DFT results

According to r2SCAN+rVV10, ZnCrP2S6 [P21] has a cell volume of 398.6 Å³, a number of formula units Z of 2 and a volume per atom of 19.93 Å³. At the SevenNet-0 (machine-learned potential) level, Ir1 Ru7 [Fm-3m] shows a unit cell volume (32 atoms) of 448.5 Å³. At the DFT (PBEsol) level, Ag1 Cd2 Ce1 [P4_2/mmc] shows a conventional cell volume of 362.9 Å³, a number of atoms in the cell of 16 and a volume per atom of 22.68 Å³. According to r2SCAN+U, C2 Fe1 O6 Zn1 [R-3] has a unit cell volume (hexagonal axes) of 287.1 Å³, a number of atoms in the cell of 30 and a volume per atom of 9.570 Å³. According to PET-OMat-S (machine-learned potential), Hf1 Nb1 Si2 [R-3m] has a volume of the unit cell (hexagonal axes, Z = 3) of 217.1 Å³. At the r2SCAN meta-GGA level, Nb5 Sb2 V1 [P-4m2] shows a unit cell volume of 143.0 Å³ and a number of atoms in the cell of 8. At the HSE06 hybrid DFT level, Ag1 Au1 Se1 Si1 Sr1 Te3 [P1] shows a conventional cell volume (8 atoms) of 248.8 Å³. At the r2SCAN+rVV10 level, Cl8 Ga3 Rb1 [C2/m] shows a unit cell volume (Z = 2) of 715.9 Å³. According to r2SCAN+rVV10, Ca1 Pt3 Th1 [Cmmm] has a cell volume of 426.8 Å³, a number of atoms in the cell of 20 and a volume per atom of 21.34 Å³. At the PET-OMAD-S (machine-learned potential) level, Ca1 Ge1 [Cmcm] shows a volume of the conventional unit cell of 191.9 Å³ and a number of atoms in the cell of 8. According to PET-MAD-S 1.6 (machine-learned potential), Au1 Ga1 Se1 Te1 [P3m1] has a unit cell volume of 110.6 Å³ and a number of formula units Z of 1. According to DFT (PBEsol), Li3 Sr1 [Pm-3m] has a unit cell volume (4 atoms) of 122.9 Å³. According to r2SCAN+rVV10, Ge1 Mn1 O6 Sr2 [Fm-3m] has a cell volume (Z = 4) of 435.6 Å³. According to r2SCAN meta-GGA, K1 Na1 O6 Ta2 [R3m] has a cell volume (hexagonal axes, 30 atoms) of 375.3 Å³. At the DFT (PBEsol) level, Ba1 Sr4 Y4 [I4/mmm] shows a cell volume (Z = 2) of 714.4 Å³. According to PET-OMat-S (machine-learned potential), L12 La3In [Pm-3m] has a conventional cell volume (Z = 1) of 130.6 Å³. According to WC, Au3 Pd2 Sn2 [C2/m] has a cell volume V of 252.8 Å³ and a number of formula units Z of 2. According to r2SCAN+U, F2 Fe1 O2 Sb1 [C2/c] has a unit cell volume (24 atoms) of 318.2 Å³ and a volume per atom of 13.26 Å³. According to r2SCAN meta-GGA, Au8 Ca3 Ga3 [C2/m] has a unit cell volume (Z = 2) of 561.7 Å³ and a volume per atom of 20.06 Å³. According to DFT (PBEsol), Hf1 Si2 Ti3 [P-3m1] has a unit cell volume of 92.71 Å³ and a number of formula units Z of 1. According to DFT (PBEsol), Al3 In1 Mg4 O20 P4 [P1] has a cell volume of 412.0 Å³ and a number of formula units Z of 1. According to r2SCAN+D4, Ge1 Sb1 Te1 [P3m1] has a unit cell volume (6 atoms) of 174.7 Å³. At the DFT (PBEsol) level, Al1 C4 Cs2 In1 O12 [P-1] shows a unit cell volume of 280.8 Å³, a number of formula units Z of 1 and a volume per atom of 14.04 Å³. According to SevenNet-0 (machine-learned potential), Mg3Sc2Os [P4/mmm] has a unit cell volume (6 atoms) of 124.2 Å³.